Computed values

DFT (r2SCAN) run on Y2RuCu (Fm-3m, #225) finished: DOS at the Fermi level = 0.54 per eV per atom
hybrid DFT (HSE06) run on K2NaBi (P63/mmc, #194), -3% (0001) biaxial strain, out-of-plane dimension fixed finished: lowest optical phonon frequency at Γ (imaginary shown as negative) = 33.45 cm⁻¹
r2SCAN+rVV10 run on P63/mmc Ru2B3(10-12) on P21/c Bi2O3(010) finished: closest atomic contact across the interface = 1.36 Å, interface dipole (ID) = 1.20 eV
r2SCAN+U run on RbNpO2(NO3)3 (R-3c, #167) finished: E_form = -1.27 eV/atom
rVV10 run on MgCd2Cl6 (C2/m, #12), 2D sheet, number of layers: 3 finished: cleavage energy Ecl = 0.25 J/m^2
DFT (PBEsol) run on YCuZn4 (P-6m2) finished: shear modulus = 55 GPa, modulus of elasticity = 139 GPa
DFT (r2SCAN) run on KLi2Pu2O7 (C2/m, #12) finished: total magnetic moment per atom = 0.00 μ_B/atom
evGW0@r2SCAN run on ordered WSe1.5Te0.5 (P3m1, #156) finished: theoretical direct band gap = 1.587 eV
DFT (PBEsol) run on CuIn5S4Se4 (P-42m, #111) (remark: without LO-TO splitting) finished: top zone-centre optical mode = 346 cm⁻¹
DFT (r2SCAN) run on HfCu6Zn6 (Immm) finished: density of states at the Fermi level with spin-orbit coupling = 0.43 per eV per atom, atomization energy per atom with SOC = 3.07 eV/atom
DFT (r2SCAN) run on BaAs2O6 (P63/mcm, #193), at T = 300 K finished: a-axis phonon thermal conductivity κph = 16 W m-1 K-1, LTC along the b-axis = 16 W m-1 K-1, κL along c = 6.5 W m-1 K-1
DFT (r2SCAN) run on Tb3GaO6 (Cmc21, #36), at T = 600 K finished: median free path of the heat carriers = 29 nm, median speed of heat-carrying phonons = 2.7 km/s, κ-weighted median phonon relaxation time = 8.7 ps
DFT (r2SCAN) run on Ca2MgTcO6 (P21/c) finished: plasma energy ħω_p = 0.52 eV, root mean square (RMS) electron velocity on the Fermi surface = 0.93 ×10⁵ m/s, product of electrical resistivity ρ and carrier mean free path λ = 183 ×10⁻¹⁶ Ω m², ωp,min = 0.44 eV, Drude plasma energy (maximum over directions) = 0.59 eV, ρλ product along the best axis = 150 ×10⁻¹⁶ Ω m²
DFT (r2SCAN) run on RhPd3ZnIn3 (R-3m, #166), (11-20) surface plane (remark: on the RhPdZnIn side of (11−20), next to Rh) finished: r2SCAN H2* dissociation barrier = 0.01 eV, r2SCAN transition-state energy for H2 dissociation = -0.36 eV, H2 dissociated-state energy with the fragments next to each other (r2SCAN meta-GGA) = -0.55 eV
r2SCAN+rVV10 run on Fr3KSe2 (P-4m2, #115) finished: ΔE_hull = 69 meV/atom, ρ = 4.97 g/cm^3, ΔEf with SOC = -1.204 eV/atom
DFT (r2SCAN) run on Ag2Zn3Ga3 (C2/m, #12) finished: average volume of silver atoms by Bader partitioning = 18.7 Å3, average volume of zinc atoms by Bader partitioning = 14.9 Å3, average volume of gallium atoms by Bader partitioning = 16.7 Å3